DFT results

Cd2AcLiO4 [#63]
functional: DFT (r2SCAN)
number of electrons in occupied 2p states per O atom: 5.1
VBM-referenced center of mass of the occupied O 2p partial DOS: -1.85 eV

TlNa2AsBr6 [#146]
functional: r2SCAN+rVV10
number of electrons in occupied 6s states per Tl atom: 1.9
VBM-referenced center of mass of the occupied Tl 6s partial DOS: -3.84 eV
number of electrons in occupied 6p states per Tl atom: 0.8
number of electrons in occupied 4s states per As atom: 2.0
VBM-referenced center of mass of the occupied As 4s partial DOS: -9.91 eV
number of electrons in occupied 4p states per As atom: 2.4

FeRu3Ir4 [C2/m]
functional: DFT (r2SCAN)
number of electrons in occupied 3d states per Fe atom: 6.5
barycentre of the filled part of the Fe 3d band referenced to the Fermi energy: -3.35 eV
number of electrons in occupied 4d states per Ru atom: 7.2
barycentre of the filled part of the Ru 4d band referenced to the Fermi energy: -3.12 eV
number of electrons in occupied 5d states per Ir atom: 7.8
barycentre of the filled part of the Ir 5d band referenced to the Fermi energy: -3.86 eV

Hf4CP2N [#164]
functional: DFT (r2SCAN)
number of electrons in occupied 2p states per N atom: 4.1
barycentre of the filled part of the N 2p band referenced to the Fermi energy: -5.42 eV

AgPdBF6 [#1]
functional: DFT (r2SCAN)
number of electrons in occupied 4d states per Ag atom: 9.9
VBM-referenced center of mass of the occupied Ag 4d partial DOS: -1.14 eV
number of electrons in occupied 4d states per Pd atom: 8.5
VBM-referenced center of mass of the occupied Pd 4d partial DOS: -1.40 eV
number of electrons in occupied 2p states per B atom: 0.8
VBM-referenced center of mass of the occupied B 2p partial DOS: -7.97 eV

half-Heusler GaPtTa
functional: DFT (r2SCAN)
number of electrons in occupied 5d states per Ta atom: 3.8
VBM-referenced center of mass of the occupied Ta 5d partial DOS: -2.25 eV
number of electrons in occupied 5d states per Pt atom: 8.7
VBM-referenced center of mass of the occupied Pt 5d partial DOS: -4.28 eV
number of electrons in occupied 4s states per Ga atom: 1.2
VBM-referenced center of mass of the occupied Ga 4s partial DOS: -6.45 eV

Hf2Ra3Se7 [#139]
functional: r2SCAN+rVV10
number of electrons in occupied 5d states per Hf atom: 2.8
number of electrons in occupied 4p states per Se atom: 5.0
VBM-referenced center of mass of the occupied Se 4p partial DOS: -2.12 eV

In2Mg2Ac [#139]
functional: DFT (r2SCAN)
number of electrons in occupied 6d states per Ac atom: 2.2
barycentre of the filled part of the Ac 6d band referenced to the Fermi energy: -2.00 eV
number of electrons in occupied 5f states per Ac atom: 0.3
barycentre of the filled part of the Ac 5f band referenced to the Fermi energy: -2.34 eV
number of electrons in occupied 5s states per In atom: 1.3
barycentre of the filled part of the In 5s band referenced to the Fermi energy: -5.82 eV

Cs3Ac2PaTe6 [C2/m]
functional: r2SCAN+rVV10
number of electrons in occupied 5p states per Cs atom: 6.0
barycentre of the filled part of the Cs 5p band referenced to the Fermi energy: -10.25 eV
number of electrons in occupied 6d states per Ac atom: 1.9
number of electrons in occupied 5f states per Ac atom: 0.4
barycentre of the filled part of the Ac 5f band referenced to the Fermi energy: -4.05 eV
number of electrons in occupied 6d states per Pa atom: 2.1

CuPd4La2Sb3 [#115]
functional: DFT (r2SCAN)
number of electrons in occupied 5d states per La atom: 2.1
barycentre of the filled part of the La 5d band referenced to the Fermi energy: -2.40 eV
number of electrons in occupied 4f states per La atom: 0.2
barycentre of the filled part of the La 4f band referenced to the Fermi energy: -1.85 eV
number of electrons in occupied 4d states per Pd atom: 9.4
barycentre of the filled part of the Pd 4d band referenced to the Fermi energy: -3.38 eV

PaRuGa2 [P21/m]
functional: DFT (r2SCAN)
number of electrons in occupied 4s states per Ga atom: 0.9
barycentre of the filled part of the Ga 4s band referenced to the Fermi energy: -7.15 eV
number of electrons in occupied 4p states per Ga atom: 1.9
barycentre of the filled part of the Ga 4p band referenced to the Fermi energy: -3.35 eV

TiCa3Sr3S8 [#166]
functional: r2SCAN+rVV10
number of electrons in occupied 3d states per Ti atom: 2.5
number of electrons in occupied 3p states per S atom: 5.3
VBM-referenced center of mass of the occupied S 3p partial DOS: -1.54 eV

Y4MnOSe6 [P63mc]
functional: DFT (r2SCAN)
number of electrons in occupied 4p states per Se atom: 4.7
VBM-referenced center of mass of the occupied Se 4p partial DOS: -2.39 eV

C5H4O3 [#14]
functional: r2SCAN+rVV10
number of electrons in occupied 2p states per C atom: 2.6
VBM-referenced center of mass of the occupied C 2p partial DOS: -5.02 eV
number of electrons in occupied 1s states per H atom: 0.6
VBM-referenced center of mass of the occupied H 1s partial DOS: -6.81 eV
number of electrons in occupied 2p states per O atom: 4.5
VBM-referenced center of mass of the occupied O 2p partial DOS: -4.51 eV

K3Sb2N2O6F7 [#12]
functional: DFT (r2SCAN)
number of electrons in occupied 2p states per N atom: 1.8
VBM-referenced center of mass of the occupied N 2p partial DOS: -7.57 eV
number of electrons in occupied 2p states per O atom: 4.5
VBM-referenced center of mass of the occupied O 2p partial DOS: -2.96 eV
number of electrons in occupied 2p states per F atom: 5.6
VBM-referenced center of mass of the occupied F 2p partial DOS: -3.56 eV

Ag4Pd2Ca3 [#12]
functional: DFT (r2SCAN)
number of electrons in occupied 4d states per Pd atom: 9.7
barycentre of the filled part of the Pd 4d band referenced to the Fermi energy: -2.49 eV
number of electrons in occupied 4d states per Ag atom: 9.9
barycentre of the filled part of the Ag 4d band referenced to the Fermi energy: -5.00 eV